Computed values

tetragonal Ca3HfPd4 [#123] by r2SCAN meta-GGA -> plasma frequency 4.11 eV, rms Fermi velocity 5.57 ×10⁵ m/s, resistivity times mean free path 17.3 ×10⁻¹⁶ Ω m², lowest plasma frequency 2.98 eV, highest plasma frequency 4.58 eV, resistivity times mean free path along best axis 14.6 ×10⁻¹⁶ Ω m²
tetragonal Zr6MoZn [#139] by r2SCAN meta-GGA -> plasma frequency 3.47 eV, rms Fermi velocity 3.42 ×10⁵ m/s, resistivity times mean free path 15.0 ×10⁻¹⁶ Ω m², lowest plasma frequency 2.87 eV, highest plasma frequency 3.73 eV, resistivity times mean free path along best axis 13.0 ×10⁻¹⁶ Ω m²
orthorhombic Rh5Zn [#65] by r2SCAN meta-GGA -> plasma frequency 4.79 eV, rms Fermi velocity 3.12 ×10⁵ m/s, resistivity times mean free path 7.45 ×10⁻¹⁶ Ω m², lowest plasma frequency 3.84 eV, highest plasma frequency 5.35 eV, resistivity times mean free path along best axis 5.88 ×10⁻¹⁶ Ω m²
Mn5Si3-type Zr5Si3 [#193] by r2SCAN meta-GGA -> plasma frequency 2.78 eV, rms Fermi velocity 3.98 ×10⁵ m/s, resistivity times mean free path 26.4 ×10⁻¹⁶ Ω m², lowest plasma frequency 2.42 eV, highest plasma frequency 3.38 eV, resistivity times mean free path along best axis 19.2 ×10⁻¹⁶ Ω m²
monoclinic Rh2Pt4Cu3 [#12] by r2SCAN meta-GGA -> plasma frequency 4.09 eV, rms Fermi velocity 2.85 ×10⁵ m/s, resistivity times mean free path 9.86 ×10⁻¹⁶ Ω m², lowest plasma frequency 2.48 eV, highest plasma frequency 5.53 eV, resistivity times mean free path along best axis 5.73 ×10⁻¹⁶ Ω m²
tetragonal MgRuIn4 [#140] by r2SCAN meta-GGA -> plasma frequency 3.78 eV, rms Fermi velocity 4.56 ×10⁵ m/s, resistivity times mean free path 16.8 ×10⁻¹⁶ Ω m², lowest plasma frequency 3.61 eV, highest plasma frequency 4.11 eV, resistivity times mean free path along best axis 15.1 ×10⁻¹⁶ Ω m²
tetragonal Rh2AsTe [#99] by r²SCAN+rVV10 -> plasma frequency 3.61 eV, rms Fermi velocity 5.86 ×10⁵ m/s, resistivity times mean free path 22.8 ×10⁻¹⁶ Ω m², lowest plasma frequency 1.36 eV, highest plasma frequency 4.32 eV, resistivity times mean free path along best axis 16.2 ×10⁻¹⁶ Ω m²
tetragonal Sc5In4Al [#123] by r2SCAN meta-GGA -> plasma frequency 3.54 eV, rms Fermi velocity 4.38 ×10⁵ m/s, resistivity times mean free path 19.1 ×10⁻¹⁶ Ω m², lowest plasma frequency 2.98 eV, highest plasma frequency 3.79 eV, resistivity times mean free path along best axis 16.6 ×10⁻¹⁶ Ω m²
tetragonal Li4Cu2GaGe [#115] by r2SCAN meta-GGA -> plasma frequency 6.53 eV, rms Fermi velocity 9.00 ×10⁵ m/s, resistivity times mean free path 10.7 ×10⁻¹⁶ Ω m², lowest plasma frequency 5.84 eV, highest plasma frequency 6.85 eV, resistivity times mean free path along best axis 9.72 ×10⁻¹⁶ Ω m²
trigonal HfTi3C2Sb2 [#156] by r2SCAN meta-GGA -> plasma frequency 4.69 eV, rms Fermi velocity 4.61 ×10⁵ m/s, resistivity times mean free path 10.8 ×10⁻¹⁶ Ω m², lowest plasma frequency 3.49 eV, highest plasma frequency 5.19 eV, resistivity times mean free path along best axis 8.76 ×10⁻¹⁶ Ω m²
rhombohedral MgRh2Bi4 [#166] by r²SCAN+rVV10 -> plasma frequency 4.12 eV, rms Fermi velocity 5.92 ×10⁵ m/s, resistivity times mean free path 18.3 ×10⁻¹⁶ Ω m², lowest plasma frequency 2.94 eV, highest plasma frequency 4.60 eV, resistivity times mean free path along best axis 14.8 ×10⁻¹⁶ Ω m²
orthorhombic La2Pt9Ga [#65] by r2SCAN meta-GGA -> plasma frequency 3.52 eV, rms Fermi velocity 4.23 ×10⁵ m/s, resistivity times mean free path 17.8 ×10⁻¹⁶ Ω m², lowest plasma frequency 3.27 eV, highest plasma frequency 3.72 eV, resistivity times mean free path along best axis 16.2 ×10⁻¹⁶ Ω m²